Computed values

formula; space group; method; remark; net spin moment [μB/atom]
Ce2NiRu3Si4; P-4m2; r²SCAN; the magnetic order is undecided; 0.21